AcHg2Al2 [P4/nmm] / r²SCAN / mean interband ε2 from 800 to 2500 nm: 30